With r2SCAN+rVV10 shifted to the HSE06 gap, we obtain for WMoTe₂Se₂ (P6̄m2) an ordinary refractive index at 589 nm of 4.82 and a refractive index n in the crystallographic c direction at λ = 589 nm of 3.80.